[r2SCAN] Mo1 O3 in P4/nmm: EFG V_zz (Mo) = 14.1 ×10²¹ V/m², (V_xx − V_yy)/V_zz at the Mo site = 0.00, absolute value of the nuclear quadrupole coupling constant of molybdenum = 7.52 MHz, highest nuclear quadrupole resonance frequency of molybdenum = 2.26 MHz
[r2SCAN+rVV10] ordered Rb0.75K0.25Br in Pm-3m: EFG V_zz (K) = 0.00 ×10²¹ V/m²
[r2SCAN] Sr2InSn2 in C2/m: EFG V_zz (In) = -2.83 ×10²¹ V/m², (V_xx − V_yy)/V_zz at the In site = 0.77, absolute value of the nuclear quadrupole coupling constant of indium = 52.7 MHz, highest nuclear quadrupole resonance frequency of indium = 8.35 MHz
[r2SCAN] Pd8CuAu3 in P1: EFG V_zz (Cu) = -0.22 ×10²¹ V/m², (V_xx − V_yy)/V_zz at the Cu site = 0.57, absolute value of the nuclear quadrupole coupling constant of copper = 1.17 MHz, highest nuclear quadrupole resonance frequency of copper = 0.616 MHz